Computed values

Compound; Symmetry; Functional; Remark; Magnetic moment per formula unit [μB]
Sr₂Co₃Ag₄; Fmmm; DFT (LDA); not the ground state; 3.75